DFT results

Q: What does r2SCAN with HSE06 band edges give for vanadium replacing germanium in ordered Ge0.5Si0.5O2 (P3_121, trigonal)?
A: The (+1/0) CTL above the VBM is 3.44 eV, the (+1/0) CTL below the CBM is 3.06 eV, the (0/-1) CTL above the VBM is 5.07 eV and the (0/-1) CTL below the CBM is 1.43 eV.

Q: What does MS-B86bl give for C6H4Br2O2Se (Pc) (at 2 GPa) (remark: doubtful)?
A: The direction-averaged hole mass m_h (harmonic mean) is 4.082 m_0.

Task: estimate the r²SCAN result for Ca4Ag2Sn (R-3m, rhombohedral).
Answer: Ca 3d projected DOS at the Fermi level (states/eV per Ca atom) 0.26, Ag 4d projected DOS at the Fermi level (states/eV per Ag atom) 0.015, Sn 5s projected DOS at the Fermi level (states/eV per Sn atom) 0.022 and Sn 5p projected DOS at the Fermi level (states/eV per Sn atom) 0.13

Q: What does r²SCAN give for Pb7Cl2F12 (P-6, hexagonal)?
A: The Pb–F nearest-neighbor distance is 2.41 angstrom and the Pb–Cl nearest-neighbor distance is 3.16 angstrom.

Q: What does r²SCAN give for BaSi(PO4)2 (R-3m, rhombohedral)?
A: The formation energy is -2.7 eV per atom.

Task: estimate the r2SCAN shifted to the HSE06 gap result for Sn4GeS5 (I4).
Answer: computed energy difference ΔE (absorption onset minus band gap) 0.03 eV, photon energy at which the direct absorption coefficient reaches 10 μm⁻¹ 1.05 eV, α_dir(589 nm) 46 per μm and ideal solar cell efficiency η (thickness L = 0.5 μm, direct absorption) 23.0 %

Task: estimate the r²SCAN result for LiSn2Te3(101) (P4/mmm, tetragonal) (remark: perhaps lowered by a distortion).
Answer: surface formation energy 0.2 J/m^2

Task: estimate the HSE result for Cd5S2SeTe2(010) (Cm, monoclinic) (thickness t = 4.3 Å).
Answer: ⟨d_NN⟩ 2.540 angstrom, slab thickness between the outermost nuclei 3.337 angstrom and separation of the closest pair of atoms 2.458 angstrom

Task: estimate the r²SCAN result for MoRhIr2 (Amm2, orthorhombic).
Answer: Mo 4d projected DOS at the Fermi level (states/eV per Mo atom) 0.68, Rh 4d projected DOS at the Fermi level (states/eV per Rh atom) 0.67 and Ir 5d projected DOS at the Fermi level (states/eV per Ir atom) 0.50

Task: estimate the Stillinger-Weber (force field) result for Hg4ZnSe2Te3 (Imm2) (+3% shear strain between [001] and [010]).
Answer: lowest zone-center optical phonon frequency (negative if imaginary) 32.78 cm^-1

Q: What does HSE give for Cs3Mo2O6F3 (P6_3/mmc, hexagonal)?
A: The computed energy band gap is 5.7 eV.

Task: estimate the r²SCAN result for HfZrPdCu (Amm2, orthorhombic).
Answer: zz component of the Cu electric-field-gradient tensor in its principal axis system 4.16 ×10²¹ V/m², asymmetry parameter of the electric field gradient at Cu 0.17, magnitude of the Cu quadrupole coupling constant 22.1 MHz and highest Cu NQR frequency 11.1 MHz

Q: What does r²SCAN give for La5In4Sn (P4/mmm, tetragonal)?
A: The formation energy is -0.7 eV per atom.

Task: estimate the r²SCAN result for a V_O[0] center in BaCoOS (Cmcm, orthorhombic) (O-rich chemical potentials).
Answer: E_form 4.6 eV

Task: estimate the r2SCAN+rVV10 result for Sb8Te3(01-15) (R-3m, rhombohedral) (Sb termination above Te).
Answer: surface formation energy 0.5 J/m^2

Task: estimate the r2SCAN with HSE06 band edges result for a V_Ag center in La3AgSiSe7 (P6_3, hexagonal).
Answer: (0/-1) CTL above the VBM 0.57 eV and (0/-1) CTL below the CBM 1.79 eV